First-principles data

Compound, Symmetry, System, Functional, Result
CaBi2O5, Cmcm, electrons, HSE06 + spin-orbit coupling, absolute Seebeck coefficient S(T = 300 K) at doping level N = 1e+21 cm⁻³ 0 μV K⁻¹
Mg2In6Sn, P-1, -, r²SCAN, L* 93; CIE a* 0.00; b* value 0.00; colour coordinate C* (CIELAB) 0.00
MgAl2(PO4)2(OH)2·8H2O, P-1, -, r²SCAN, Mg-site V_zz -0.43 ×10²¹ V/m²; quadrupole asymmetry parameter for magnesium 0.83; unsigned quadrupole coupling constant (QCC) of Mg 2.05 MHz; highest NQR transition frequency for Mg 0.557 MHz; P-site V_zz -1.01 ×10²¹ V/m²; quadrupole asymmetry parameter for phosphorus 0.62
SrNiO3, P63mc, -, HSE06, calculated minimum vertical gap between the valence and conduction bands 3.24 eV; calculated band-gap energy (incl. SOC) 3.06 eV
rubidium protactinium oxide Rb6PaO6, R-3, -, r²SCAN, N(E_F) with SOC 0.48 per eV per atom
erbium copper germanide Er3Cu4Ge4, Immm, -, r²SCAN, ε_1 at 633 nm 6.4; imaginary part of the dielectric constant at a wavelength of 633 nm 18
cadmium beryllium telluride CdBeTe2, Pna2_1, antimony replacing tellurium (SbTe), "the study of a defect (r2SCAN+rVV10, along one configuration coordinate)", width of the acceptor-related luminescence band at room temperature 0.27 eV; Huang-Rhys factor of the defect 8.2
CdSO4·H2O, P2_1/c, "indium replacing cadmium (InCd), in the growth that favours it most", r2SCAN with HSE06 band edges, defect formation energy at the valence band maximum (q = +1) -2.55 eV; defect formation energy at the valence band maximum (q = 0) 1.88 eV; defect formation energy at the valence band maximum (q = -1) 6.00 eV